When a neutral vacancy on the P sublattice (V_P) in monoclinic In2AlPAs2 [No. 8] (30-atom supercell, referenced to the pure elements) is calculated with LAK (remark: doubtful: it includes the strain energy of another functional's geometry), the ΔEf is 3.4 eV. We ran AM05 on a neutral vacancy on the Cu sublattice (V_Cu) (site 4 of 4) in monoclinic InCu7O4 [No. 12] (24-atom supercell, referenced to the pure elements) (remark: doubtful: it includes the strain energy of another functional's geometry) and found that its ΔEf is 0.3 eV. We ran LAK on a neutral vacancy on the In sublattice (V_In) in monoclinic InGa2P2As [No. 8] (36-atom supercell, referenced to the pure elements) (remark: doubtful: it includes the strain energy of another functional's geometry) and found that its ΔEf is 4.6 eV. When a neutral vacancy on the Ni sublattice (V_Ni) (4-fold site) in tetragonal Ni3S4 [No. 141] (28-atom supercell, S-rich conditions) is calculated with SevenNet-0 (machine-learned potential), the ΔEf is 0.4 eV. When a neutral vacancy on the Se sublattice (V_Se) in trigonal CdZn2S2Se [No. 156] (24-atom supercell, referenced to the pure elements) is calculated with PET-OMat-S (machine-learned potential), the ΔEf is 3.4 eV. When a neutral Si-on-C antisite defect (Si_C) (site 3 of 4) in trigonal C2Si [No. 156] (-1.2% biaxial strain in the (0001) plane (cubic {111}), 24-atom supercell, Si-rich conditions) is calculated with GGA-PBEsol, the ΔEf is 6.3 eV. We ran MACE-MPA-0 (machine-learned potential) on the neutral H interstitial (H_i) in fluorite-type CoSi2 [No. 225] (24-atom supercell, Co-rich conditions) and found that its ΔEf is 1.0 eV. We ran r2SCAN meta-GGA on the neutral H interstitial (H_i) in TiP-type ZrAs (32-atom supercell, Zr-rich conditions) (remark: doubtful: it includes the strain energy of another functional's geometry) and found that its ΔEf is 0.8 eV. We ran GGA-PBE on a neutral vacancy on the Si sublattice (V_Si) in orthorhombic ZrSiS [No. 67] (biaxially strained by +1.6% in the (110) plane, supercell of 24 atoms, pure-element chemical potentials) (remark: doubtful: it includes the strain energy of another functional's geometry) and found that its ΔEf is 1.9 eV. When a neutral vacancy on the Al sublattice (V_Al) (site 2 of 2) in monoclinic ordered Sc0.625Al0.375N [No. 12] (32-atom supercell, referenced to the pure elements) is calculated with GGA-PBEsol (remark: doubtful), the ΔEf is 8.0 eV. When a neutral N-on-Al antisite defect (N_Al) (next to 1 C and 3 N) in rhombohedral Al6C3N2 [No. 166] (33-atom supercell, referenced to the pure elements) is calculated with GGA-PBE, the ΔEf is 5.2 eV. We ran GGA-PBEsol on a neutral Te-on-Se antisite defect (Te_Se) (site 1 of 3) in trigonal Hg2Mg4Se3Te3 [No. 156] (48-atom supercell, referenced to the pure elements) and found that its ΔEf is 0.3 eV. We ran PBE+D3(BJ) on a neutral Se vacancy (next to 2 S) in SeS [P2] (24-atom cell, Se-rich) and found that its ΔEf is 1.0 eV. We ran vdW-DF-C09 on a neutral vacancy on the N sublattice (V_N) in alpha-TiNI [No. 59] (24-atom supercell, referenced to the pure elements) (remark: doubtful: it includes the strain energy of another functional's geometry) and found that its ΔEf is 3.1 eV. When a neutral vacancy on the B sublattice (V_B) (site 2 of 2) in orthorhombic TiNbB2 [No. 38] (28-atom supercell, referenced to the pure elements) is calculated with rev-vdW-DF2 (remark: doubtful: it includes the strain energy of another functional's geometry), the ΔEf is 3.3 eV. We ran GGA-PBEsol on the neutral S self-interstitial (S_i) in wurtzite CdS (36-atom supercell, Cd-rich conditions) and found that its ΔEf is 2.7 eV. We ran LAK on a neutral Al-on-As antisite in Al2AsP [P-4m2] (32-atom cell, from the pure elements) (remark: doubtful: it includes the strain energy of another functional's geometry) and found that its ΔEf is 4.1 eV. When a neutral Hf vacancy (next to 6 N) in Hf4CN3 [R-3m] (32-atom cell, from the pure elements) is calculated with PET-OMAD-S (machine-learned potential), the ΔEf is 2.8 eV. When a neutral vacancy on the Al sublattice (V_Al) (6-fold site) in monoclinic Ga2Al2GeO8 [No. 8] (26-atom supercell, referenced to the pure elements) is calculated with RPBE (remark: doubtful: it includes the strain energy of another functional's geometry), the ΔEf is 11.8 eV. We ran GGA-PBEsol on a neutral Mn-on-Te antisite defect (Mn_Te) in orthorhombic MnTe [No. 36] (32-atom supercell, Mn-rich conditions) and found that its ΔEf is 4.1 eV. When a neutral Co-on-Fe antisite defect (Co_Fe) (site 4 of 4) in orthorhombic MnFe6Co [No. 38] (32-atom supercell, referenced to the pure elements) is calculated with MACE-MPA-0 (machine-learned potential), the ΔEf is 0.0 eV. When a neutral vacancy on the Si sublattice (V_Si) (site 8 of 10) in triclinic Ge2Si5 [No. 1] (28-atom supercell, Ge-rich conditions) is calculated with GGA-PBEsol, the ΔEf is 3.1 eV. When a neutral As-on-Ga antisite in CuPt-ordered InGaAs2 [R3m] (28-atom cell, from the pure elements) is calculated with PBE+D3 (remark: doubtful: it includes the strain energy of another functional's geometry), the ΔEf is 1.5 eV.